Compound  Symmetry  Theory  Result
MgZr5  Cm  r2SCAN  smallest zirconium–zirconium separation d_min 3.10 angstrom; shortest Mg–Zr bond length 3.14 angstrom
PdK₃HS₂O₆Cl₂  Cmc2₁, no. 36  r2SCAN  shortest H–O bond length 1.19 angstrom; shortest S–O bond length 1.47 angstrom; shortest Pd–S bond length 2.26 angstrom; shortest Pd–Cl bond length 2.41 angstrom; shortest K–O bond length 2.72 angstrom
W₄Gd₂O₁₅  P-1, no. 2  r2SCAN  shortest W–O bond length 1.72 angstrom; shortest Gd–O bond length 2.27 angstrom
ZnRhYGe₂  I-4m2, no. 119  r2SCAN  smallest germanium–germanium separation d_min 2.46 angstrom; shortest Rh–Ge bond length 2.49 angstrom; shortest Zn–Ge bond length 2.49 angstrom; shortest Y–Ge bond length 3.10 angstrom
Pa₂Mn₃O₈  C2/m, no. 12  r2SCAN+U  shortest Pa–O bond length 2.07 angstrom; shortest Mn–O bond length 2.12 angstrom
PtCoSbO₆  P-31c, no. 163  r2SCAN+U  shortest Pt–O bond length 1.99 angstrom; shortest Sb–O bond length 2.00 angstrom; shortest Co–O bond length 2.11 angstrom
Sr2AgGe  P21/m  r2SCAN  shortest Ag–Ge bond length 2.77 angstrom; shortest Sr–Ag bond length 3.18 angstrom
CdTcO4  C2/c  r2SCAN  shortest Tc–O bond length 1.77 angstrom; shortest Cd–O bond length 2.29 angstrom